First-principles data

WCu3 (space group Pm-3m)
functional: r2SCAN meta-GGA
volume of the conventional unit cell (4 atoms): 51.45 Å³
volume per atom: 12.86 Å³

LiNa2AgO2 (space group I4/mmm)
functional: MACE-MPA-0 (machine-learned potential)
volume of the conventional unit cell (12 atoms): 187.2 Å³

Al7TiW12O48 (space group #1)
functional: r2SCAN meta-GGA
volume of the conventional unit cell (Z = 1): 1058 Å³

YAu2Si2 (space group #139)
functional: r2SCAN+rVV10
volume of the conventional unit cell (10 atoms): 181.8 Å³
volume per atom: 18.18 Å³

ZrTi3Se8 (space group #10)
functional: rev-vdW-DF2
volume of the conventional unit cell: 267.8 Å³
number of formula units Z: 1

Ca2FeI6 (space group #225)
functional: MACE-MPA-0 (machine-learned potential)
volume of the conventional unit cell (36 atoms): 1310 Å³

CaTiF6 (space group Fm-3m)
functional: r2SCAN-L
volume of the conventional unit cell (Z = 4): 559.6 Å³
volume per atom: 17.49 Å³

ZnAl2SnO6 (space group #164)
functional: MACE-MPA-0+D3(BJ) (machine-learned potential)
volume of the conventional unit cell: 111.6 Å³
number of formula units Z: 1
volume per atom: 11.16 Å³

PmCuO2 (space group #166)
functional: r2SCAN meta-GGA
volume of the conventional unit cell (hexagonal axes): 201.2 Å³
number of atoms in the cell: 12

Cr2MoO6 (space group #150)
functional: r2SCAN+U
volume of the conventional unit cell: 275.9 Å³
number of formula units Z: 3

Ba2MgAu2 (space group #72)
functional: r2SCAN meta-GGA
volume of the conventional unit cell: 670.0 Å³
number of atoms in the cell: 20
volume per atom: 33.50 Å³

Ti2VS2Se4 (space group #156)
functional: rev-vdW-DF2
volume of the conventional unit cell (9 atoms): 185.9 Å³
volume per atom: 20.65 Å³

RbNaS (space group P-6m2)
functional: GGA-PBEsol
volume of the conventional unit cell: 87.39 Å³
number of atoms in the cell: 3
volume per atom: 29.13 Å³

bridgmanite (MgSiO3) (space group Pnma)
functional: HSE06 hybrid DFT
volume of the conventional unit cell: 161.6 Å³
number of atoms in the cell: 20
volume per atom: 8.080 Å³

MnScF5 (space group #15)
functional: r2SCAN+U
volume of the conventional unit cell (28 atoms): 397.0 Å³

MoPt3P5 (space group Pca21)
functional: r2SCAN+rVV10
volume of the conventional unit cell: 1117 Å³
number of atoms in the cell: 72
volume per atom: 15.51 Å³